## Ti9PbSi2C6 (space group P6_3/mcm)
r²SCAN results
shear strain at peak stress: 10 %
(001)[100] ideal shear strength: 9.9 GPa